Computed values

[derived from r2SCAN+rVV10, and from the RPA on the lowest face (on RPBE's orbitals, with r2SCAN+rVV10's relaxation)] MgRu2Sb (Fm-3m): shear modulus × atomic spacing / surface energy (RPA) = 14.6